We ran PBE+D3(BJ) on MoSSe (P-3m1, No. 164) and found that its volume of the unit cell (6 atoms) is 110.8 Å³.

When CuInAl (F-43m, No. 216) is calculated with DFT-PBE, the conventional cell volume (Z = 4) is 226.5 Å³ and the volume per atom is 18.87 Å³.

When PNO (I212121) is calculated with MACE-MPA-0 (machine-learned potential), the volume of the unit cell (12 atoms) is 158.3 Å³.

When Si4C3Ge (I-42m, No. 121) is calculated with DFT (r2SCAN), the unit cell volume (Z = 2) is 200.7 Å³.

When NaPdSi (P4/nmm, No. 129) is calculated with DFT (r2SCAN), the cell volume V is 120.0 Å³ and the number of formula units Z is 2.

We ran MACE-MPA-0 (machine-learned potential) on TaPtGe (P4/nmm, No. 129) and found that its unit cell volume is 102.9 Å³ and its number of atoms in the cell is 6.

We ran r2SCAN+rVV10 on Rb2RhI2Br4 (Fmmm) and found that its conventional cell volume (36 atoms) is 1173 Å³.

When LiCdN (P21/c, No. 14) is calculated with SevenNet-l3i5+D3(BJ) (machine-learned potential), the unit-cell volume (Z = 4) is 161.0 Å³.

When MgZnY4Sc2N2 (I4/mmm) is calculated with r2SCAN+D3(BJ), the volume of the unit cell is 410.5 Å³ and the number of formula units Z is 2.

When Y2S2Se (C2/m) is calculated with hybrid DFT (HSE06), the unit cell volume is 539.1 Å³, the number of formula units Z is 4 and the volume per atom is 26.95 Å³.

We ran DFT (r2SCAN) on Dy2Ni2Cu (Immm) and found that its unit cell volume is 174.2 Å³ and its number of atoms in the cell is 10.

We ran DFT (r2SCAN) on La2Pd2AgAl5 (Ibam, No. 72) and found that its conventional cell volume is 815.2 Å³ and its number of formula units Z is 4.

We ran DFT (r2SCAN) on Ga2Ti43O22 (P3m1) and found that its unit cell volume (Z = 1) is 822.1 Å³.

When Co2HfGa (P4/mmm, No. 123) is calculated with DFT-PBEsol, the unit cell volume (4 atoms) is 52.90 Å³ and the volume per atom is 13.22 Å³.

We ran MACE-MPA-0+D3(BJ) (machine-learned potential) on PbSiN2 (P3m1) and found that its cell volume V (Z = 1) is 63.46 Å³.

When ordered GeS0.25Se0.75 (R-3m, No. 166) is calculated with DFT (r2SCAN), the unit cell volume (hexagonal axes, 24 atoms) is 516.7 Å³.

We ran MACE-MPA-0 (machine-learned potential) on TaNb2P3 (I41md, No. 109) and found that its unit cell volume is 372.1 Å³, its number of formula units Z is 4 and its volume per atom is 15.50 Å³.

When Fe4Si3Ge (Im-3m) is calculated with PET-OMat-S (machine-learned potential), the volume of the unit cell is 173.6 Å³ and the number of formula units Z is 2.

We ran DFT-PBEsol on Fr3RbCu4 (Pmmm) and found that its cell volume V is 287.1 Å³ and its number of formula units Z is 1.

We ran r2SCAN+D3(BJ) on LuAlBr4Cl2 (C2, No. 5) and found that its unit cell volume is 454.6 Å³ and its number of formula units Z is 2.

When Na2TiO3 (C2/c, No. 15) is calculated with hybrid DFT (HSE06), the unit cell volume is 320.4 Å³ and the number of atoms in the cell is 24.

When YGaAlN3 (Cm, No. 8) is calculated with DFT-PBE, the unit-cell volume is 314.0 Å³, the number of atoms in the cell is 24 and the volume per atom is 13.08 Å³.

We ran MACE-MPA-0 (machine-learned potential) on germanium (Ge) (C2/m, No. 12) and found that its volume of the conventional unit cell is 394.5 Å³, its number of atoms in the cell is 16 and its volume per atom is 24.66 Å³.

We ran SevenNet-l3i5 (machine-learned potential) on EuIr2Si2 (I4/mmm, No. 139) and found that its volume of the conventional unit cell is 174.9 Å³ and its number of formula units Z is 2.